Q: What does r2SCAN+U give for FeTiIrO6 (No. 163)?
A: The mass density is 6.92 g/cm³.

Q: What does r2SCAN+rVV10 give for BaIn2BiSb (No. 164)?
A: The mass density is 6.38 g/cm³, the decomposition energy (negative if stable) is 15 meV atom⁻¹, the energy of cohesion is 3.16 eV/atom and the DOS at the Fermi level is 0.00 per eV per atom.

Task: estimate the r2SCAN+rVV10 result for 54HfO2·24.1Al2O3·21.9La2O3 glass (remark: a learned potential made the glass).
Answer: ρ 6.61 g/cm³

Task: estimate the r2SCAN+rVV10 result for amorphous In63Ga29Sn8 oxide (remark: a learned potential made the glass).
Answer: ρ 6.44 g/cm³